Calculated properties

Sr₃BaO₄ (Cmmm) | r²SCAN | elastic constant C11: 157 GPa | elastic constant C12: 49.3 GPa | elastic constant C13: 59.0 GPa | elastic constant C22: 166 GPa | elastic constant C23: 48.8 GPa | elastic constant C33: 155 GPa
AgRb₂PS₄ (P1̄) | r²SCAN+rVV10 | elastic constant C44: 7.6 GPa | elastic constant C55: 8.3 GPa | elastic constant C66: 11.7 GPa | elastic constant C14: 0.2 GPa | elastic constant C15: -3.8 GPa | elastic constant C16: 4.5 GPa
melilite-type MgCa₂Ge₂O₇ | r²SCAN | elastic constant C11: 113 GPa | elastic constant C12: 96.8 GPa | elastic constant C13: 48.2 GPa | elastic constant C33: 157 GPa | elastic constant C44: 8.1 GPa | elastic constant C66: 53.2 GPa
Mo₄W₂TaTi₂ (C2/m) | r²SCAN | elastic constant C46: 1.7 GPa
AuCa₂Si₂ (C2/m) | r²SCAN | elastic constant C11: 87.6 GPa | elastic constant C12: 43.4 GPa | elastic constant C13: 14.0 GPa | elastic constant C22: 143 GPa | elastic constant C23: 44.4 GPa | elastic constant C33: 96.4 GPa
RuY₃I₃ (P2₁/m) | r²SCAN+rVV10 | elastic constant C46: -1.1 GPa
C₁₆H₂₀O (P2₁) | r²SCAN+rVV10 | elastic constant C11: 16.1 GPa | elastic constant C12: 6.7 GPa | elastic constant C13: 9.6 GPa | elastic constant C22: 13.7 GPa | elastic constant C23: 9.0 GPa | elastic constant C33: 23.2 GPa
PdCoV (C2/m) | r²SCAN | elastic constant C46: -12.6 GPa
SbOF3 (P212121) | r²SCAN | elastic constant C44: 41.1 GPa | elastic constant C55: 51.2 GPa | elastic constant C66: 30.0 GPa
Hf₂GeSb₃ (P4̄m2) | r²SCAN | elastic constant C11: 163 GPa | elastic constant C12: 80.2 GPa | elastic constant C13: 51.3 GPa | elastic constant C33: 206 GPa | elastic constant C44: 31.8 GPa | elastic constant C66: 93.8 GPa
IrMg₂Ba (Cmcm) | r²SCAN | elastic constant C44: 18.0 GPa | elastic constant C55: 35.4 GPa | elastic constant C66: 22.2 GPa
CrBaSe₂F (P2₁/m) | r²SCAN | elastic constant C46: 3.2 GPa
GaNiCa (P4/nmm) | r²SCAN | elastic constant C11: 113 GPa | elastic constant C12: 18.0 GPa | elastic constant C13: 37.0 GPa | elastic constant C33: 70.3 GPa | elastic constant C44: 27.9 GPa | elastic constant C66: 24.6 GPa
AgYBaSeS₂ (Cmcm) | r²SCAN+rVV10 (remark: elastically unstable) | elastic constant C11: 114 GPa | elastic constant C12: 40.0 GPa | elastic constant C13: 25.1 GPa | elastic constant C22: 79.7 GPa | elastic constant C23: 25.8 GPa | elastic constant C33: 98.8 GPa
FeWSc (Imma) | r²SCAN | elastic constant C44: 69.6 GPa | elastic constant C55: 69.3 GPa | elastic constant C66: 60.7 GPa
Ru₃Sc₃SiSb₂ (P6̄2m) | r²SCAN | elastic constant C11: 242 GPa | elastic constant C12: 112 GPa | elastic constant C13: 90.8 GPa | elastic constant C33: 223 GPa | elastic constant C44: 82.2 GPa
NiNbP (Pnma) | r²SCAN | elastic constant C44: 117 GPa | elastic constant C55: 106 GPa | elastic constant C66: 129 GPa
AlGaBiSe₄ (P4/nnc) | r²SCAN+rVV10 | elastic constant C11: 52.5 GPa | elastic constant C12: 3.1 GPa | elastic constant C13: 11.5 GPa | elastic constant C33: 87.2 GPa | elastic constant C44: 19.1 GPa | elastic constant C66: 14.5 GPa
SnAuAg₂Se₄ (I4̄2m) | r²SCAN+rVV10 | elastic constant C11: 58.6 GPa | elastic constant C12: 49.9 GPa | elastic constant C13: 53.2 GPa | elastic constant C33: 66.7 GPa | elastic constant C44: 14.9 GPa | elastic constant C66: 17.3 GPa
MoTi₂Sb (P4/mmm) | r²SCAN | elastic constant C11: 225 GPa | elastic constant C12: 129 GPa | elastic constant C13: 91.4 GPa | elastic constant C33: 306 GPa | elastic constant C44: 68.1 GPa | elastic constant C66: 69.4 GPa
BiSc₆As₂P₃ (C2/m) | r²SCAN | elastic constant C46: -8.8 GPa
MgZr6Sn (P-6m2) | r²SCAN | elastic constant C11: 156 GPa | elastic constant C12: 67.6 GPa | elastic constant C13: 56.2 GPa | elastic constant C33: 179 GPa | elastic constant C44: 44.1 GPa
MoNb₅ (Cmmm) | r²SCAN | elastic constant C44: 8.7 GPa | elastic constant C55: 6.0 GPa | elastic constant C66: 67.4 GPa
BaPd2Ga (Pmmn) | r²SCAN | elastic constant C11: 118 GPa | elastic constant C12: 37.2 GPa | elastic constant C13: 35.3 GPa | elastic constant C22: 84.1 GPa | elastic constant C23: 44.2 GPa | elastic constant C33: 74.3 GPa
ZnAu₅ (P4/mmm) | r²SCAN | elastic constant C11: 169 GPa | elastic constant C12: 131 GPa | elastic constant C13: 141 GPa | elastic constant C33: 155 GPa | elastic constant C44: 30.8 GPa | elastic constant C66: 17.4 GPa
C₂H₄N₈O₂Rb₂ (P2₁/c) | r²SCAN+rVV10 | elastic constant C46: 0.7 GPa
In₅AuSe₈ (F4̄3m) | r²SCAN+rVV10 | elastic constant C11: 74.4 GPa | elastic constant C12: 61.5 GPa | elastic constant C44: 28.2 GPa
Au₂Pd₃Mn₃ (Cmmm) | r²SCAN | elastic constant C44: 78.2 GPa | elastic constant C55: 71.6 GPa | elastic constant C66: 83.2 GPa
Sn₄Ni (P4/mmm) | r²SCAN | elastic constant C11: 110 GPa | elastic constant C12: 61.0 GPa | elastic constant C13: 32.8 GPa | elastic constant C33: 146 GPa | elastic constant C44: 19.9 GPa | elastic constant C66: 39.1 GPa
C14 Laves phase Re₂Sc | r²SCAN | elastic constant C11: 360 GPa | elastic constant C12: 191 GPa | elastic constant C13: 167 GPa | elastic constant C33: 380 GPa | elastic constant C44: 62.2 GPa
AlGaTe₃ (Cc) | r²SCAN+rVV10 and r²SCAN | elastic constant C44: 16.8 GPa | elastic constant C55: 17.6 GPa | elastic constant C66: 22.1 GPa | elastic constant C15: 7.2 GPa | elastic constant C25: -6.7 GPa | elastic constant C35: -1.1 GPa
AgAsF₇ (Imma) | r²SCAN | elastic constant C44: 7.7 GPa | elastic constant C55: 4.7 GPa | elastic constant C66: 1.9 GPa